Calculated properties

Task: estimate the vdW-DF3-opt1 result for AlS3Y4 [I4/mmm].
Answer: formation energy -1.76 eV/atom